DFT results

- Ba2NiRhZn6 (R-3m): r2SCAN mean atomic volume 21 Å3/atom
- IrPdCuAl (F-43m): r2SCAN (remark: without LO-TO splitting) highest phonon wavenumber at q = 0 (without LO–TO splitting) 296 cm⁻¹
- NiZnGa (P42/mmc): SCAN DOS near E$_F$ (about ±0.2 eV) 0.361 states/eV per atom
- Ba$_2$PdZn$_7$ (P$\bar{4}$m2): r2SCAN Ba 5d contribution to N(E$_F$) in states per eV per Ba atom 1.00, Pd 4d contribution to N(E$_F$) in states per eV per Pd atom 0.15, Zn 3d contribution to N(E$_F$) in states per eV per Zn atom 0.006
- Sc$_3$IrPd$_2$Al$_3$ (P$\bar{6}$2m): r2SCAN average net Bader charge per Sc atom 1.60 e, average net Bader charge per Ir atom -4.31 e, average net Bader charge per Pd atom -2.47 e, average net Bader charge per Al atom 1.49 e
- WRu$_2$Pt (P4/mmm): r2SCAN Im ε$_{inter}$ at ħω = 0.5 eV 32, Im ε$_{inter}$ at ħω = 0.75 eV 44, Im ε$_{inter}$ at ħω = 1 eV 61, Im ε$_{inter}$ at ħω = 1.25 eV 74, Im ε$_{inter}$ at ħω = 1.5 eV 55, Im ε$_{inter}$ at ħω = 2 eV 48
- double perovskite Ca$_2$InOsO$_6$, 300 K: r2SCAN κ$_L$ 5.5 W/mK, lattice contribution to thermal conductivity in the isotopically pure limit 5.5 W/mK, lattice thermal conductivity of a polycrystal with 100 nm grains 3.8 W/mK, lattice component of thermal diffusivity 2.0 mm²/s, isochoric heat capacity Cv 2.69 MJ/(m³ K), anharmonic linewidth/frequency (heat-capacity-weighted, %) 2.3
- Rb$_3$Y$_2$(AsO$_4$)$_3$ (C2): r2SCAN net spin moment 0.0 μB/atom